Computed values

formula & symmetry & method & result \\
\hline
rock-salt SnSe & - & WC & cell volume V (8 atoms) 211.0 Å³ \\
orthorhombic Al2 As2 Ga1 P1 & #44 & MACE-MPA-0 (machine-learned potential) & cell volume V (Z = 2) 270.4 Å³ \\
KSb & P21/c & r²SCANh & cell volume V (16 atoms) 614.2 Å³ \\
InAlAsSb & R3m & PET-OMAD-S (machine-learned potential) & cell volume V (hexagonal axes) 341.1 Å³; number of atoms in the cell 12 \\